According to HSE06, orthorhombic Br<sub>2</sub>O<sub>2</sub>ScV [Pmm2, No. 25] has a computed band gap of 2.6 eV.